First-principles data

We ran GGA-PBEsol on tetragonal TiPt₄Al₃ (#139) (remark: without LO-TO splitting) and found that its highest zone-center phonon frequency is 381 cm-1.

When Ga3Al2AsBi4 (Imm2) is calculated with r2SCAN meta-GGA (remark: without LO-TO splitting), the highest zone-center phonon frequency is 316 cm-1.

When monoclinic Sc₂S₃ (#12) ([010] axis strained uniaxially by -1.5%) is calculated with r2SCAN meta-GGA (remark: without LO-TO splitting), the highest zone-center phonon frequency is 379 cm-1.

When B2 CoHf (Pm-3m) is calculated with HISS (remark: not the ground state; without LO-TO splitting), the highest zone-center phonon frequency is 190 cm-1.

When monoclinic Ca₅SeS₄ (#12) is calculated with r2SCAN meta-GGA (remark: without LO-TO splitting), the highest zone-center phonon frequency is 280 cm-1.

When InTe (C2/m) (on the lattice of InSe) is calculated with HSE06+D3(BJ) (remark: without LO-TO splitting), the highest zone-center phonon frequency is 245 cm-1.

We ran PET-OMat-S (machine-learned potential) on trigonal HfTi₂SiC₄ (#156) (remark: without LO-TO splitting) and found that its highest zone-center phonon frequency is 795 cm-1.

We ran r2SCAN meta-GGA on trigonal AlPbO₃ (#162) (remark: without LO-TO splitting) and found that its highest zone-center phonon frequency is 687 cm-1.

When NiAs-type TiS ([11̄00] axis strained uniaxially by -2.4%) is calculated with vdW-DF2 (remark: without LO-TO splitting), the highest zone-center phonon frequency is 305 cm-1.

We ran r2SCAN meta-GGA on InVSe3 (P21/m) (remark: without LO-TO splitting) and found that its highest zone-center phonon frequency is 301 cm-1.

We ran GGA-PBEsol on tetragonal Cs₂HgS₂ (#139) (remark: without LO-TO splitting) and found that its highest zone-center phonon frequency is 372 cm-1.

We ran MACE-MPA-0 (machine-learned potential) on hexagonal TiSiC₂ (#186) (remark: without LO-TO splitting) and found that its highest zone-center phonon frequency is 634 cm-1.

We ran r2SCAN meta-GGA on rhombohedral Rb₂Pt(IO₃)₆ (#148) (remark: without LO-TO splitting) and found that its highest zone-center phonon frequency is 817 cm-1.

When rhombohedral BaMg₂As₂O₈ (#148) (at 4.5 gigapascals) is calculated with r2SCAN meta-GGA (remark: without LO-TO splitting), the highest zone-center phonon frequency is 923 cm-1.

We ran DFT-LDA on cubic RaZrO₃ (#221) (remark: without LO-TO splitting) and found that its highest zone-center phonon frequency is 484 cm-1.

When rhombohedral Al₄NP₂As (#160) (in the Ga₄NP₂As lattice) is calculated with r2SCAN meta-GGA (remark: without LO-TO splitting), the highest zone-center phonon frequency is 698 cm-1.